Computed values

Within HISS+SOC, ScAsS4 [I-4] (remark: doubtful: the cell is unstable against strain in DFT) is found to have an elastic constant C11 of 23.62 GPa, an elastic constant C12 of 9.31 GPa, an elastic constant C13 of 9.85 GPa, an elastic constant C33 of 12.85 GPa and an elastic constant C44 of 8.59 GPa.
PtIn2SnO6 [R3] was studied in SevenNet-l3i5 (machine-learned potential), where its elastic constant C11 equals 20.24 GPa, its elastic constant C12 equals 325.1 GPa, its elastic constant C13 equals 105.6 GPa, its elastic constant C33 equals 140.3 GPa and its elastic constant C44 equals -450.9 GPa.
Y2Pt6B [Fm-3m] was studied in DFT-PBEsol (remark: doubtful: the cell is unstable against strain in DFT), where its elastic constant C11 equals 230.5 GPa, its elastic constant C12 equals 183.1 GPa and its elastic constant C44 equals -66.03 GPa.
MoTiAl2 [P4/mmm] was studied in DFT-PBEsol (remark: doubtful: the cell is unstable against strain in DFT), where its elastic constant C11 equals 146.3 GPa, its elastic constant C12 equals 215.7 GPa, its elastic constant C13 equals 103.1 GPa, its elastic constant C33 equals 250.9 GPa and its elastic constant C44 equals 112.1 GPa.
CsNaSe [P4_2/mmc] was studied in PET-OMat-S (machine-learned potential) (remark: doubtful: the cell is unstable against strain in DFT), where its elastic constant C11 equals 21.03 GPa, its elastic constant C12 equals 15.96 GPa, its elastic constant C13 equals 8.95 GPa, its elastic constant C33 equals 26.54 GPa and its elastic constant C44 equals -20.12 GPa.
Within PET-MAD-S 1.6 (machine-learned potential), LiBrF2 [P6_3/mmc] (remark: doubtful: the cell is unstable against strain in DFT) is found to have an elastic constant C11 of 42.46 GPa, an elastic constant C12 of 21.43 GPa, an elastic constant C13 of 20.78 GPa, an elastic constant C33 of 139.7 GPa and an elastic constant C44 of -14.16 GPa.